Calculated properties

Formula  Symmetry  Method  Estimated depth of the Ce³⁺ 5d level below the conduction band edge [eV]
rhombohedral YLaI3Br3  R3  PBEsol, at the ground state's structure  0.91
monoclinic SrBON  P21/c  r²SCAN+U, at the ground state's structure  0.84
Gd2MgB4O10  P21/c  r²SCAN+U, at the ground state's structure  0.75
tetragonal LuLa5Si12N22  P4nc  r²SCAN+U, at the ground state's structure  0.70
monoclinic YLa2B3O9  C2/c  PBEsol, at the ground state's structure  0.65